IrMo$_{2}$Rh (space group Pmm2), neutral missing rhodium atom (v$_{Rh}$), 32-atom cell, from the pure elements by DFT (LDA) (remark: doubtful: it includes the strain energy of another functional's geometry) -> formation enthalpy 3.8 eV